* CaH$_2$P$_4$O$_{12}$ (P2$_1$/c): r2SCAN elastic constant (C11) 37.5 GPa, elastic constant (C12) 22.2 GPa, elastic constant (C13) 23.7 GPa, elastic constant (C22) 74.6 GPa, elastic constant (C23) 29.3 GPa, elastic constant (C33) 103 GPa
* Ba$_3$Ga$_2$N$_4$ (Pnna): r2SCAN elastic constant (C44) 25.3 GPa, elastic constant (C55) 29.5 GPa, elastic constant (C66) 22.9 GPa
* Sr$_2$Pd$_6$P (C2/m): r2SCAN elastic constant (C44) 20.4 GPa, elastic constant (C55) 34.6 GPa, elastic constant (C66) 32.6 GPa, elastic constant (C15) 4.3 GPa, elastic constant (C25) -0.5 GPa, elastic constant (C35) 2.9 GPa
* Sr$_6$Mn$_2$RuO$_{12}$ (C2/m): r2SCAN+U elastic constant (C11) 231 GPa, elastic constant (C12) 78.4 GPa, elastic constant (C13) 76.4 GPa, elastic constant (C22) 232 GPa, elastic constant (C23) 76.5 GPa, elastic constant (C33) 252 GPa
* Hf$_2$MoCu (P4/mmm): r2SCAN elastic constant (C11) 228 GPa, elastic constant (C12) 126 GPa, elastic constant (C13) 97.2 GPa, elastic constant (C33) 193 GPa, elastic constant (C44) 55.3 GPa, elastic constant (C66) 46.1 GPa
* BaCuZnP2 (C2/m): r2SCAN (remark: elastically unstable) elastic constant (C44) -3.4 GPa, elastic constant (C55) 25.8 GPa, elastic constant (C66) 31.2 GPa, elastic constant (C15) 9.7 GPa, elastic constant (C25) -0.1 GPa, elastic constant (C35) -4.7 GPa
* Dy-124 (Cu<sub>4</sub>DyBa<sub>2</sub>O<sub>8</sub>): r2SCAN elastic constant (C11) 289 GPa, elastic constant (C12) 78.2 GPa, elastic constant (C13) 112 GPa, elastic constant (C22) 154 GPa, elastic constant (C23) 56.5 GPa, elastic constant (C33) 199 GPa
* MgMn$_2$GaO$_6$ (P1): r2SCAN+U elastic constant (C45) -6.9 GPa, elastic constant (C46) -1.4 GPa, elastic constant (C56) -19.1 GPa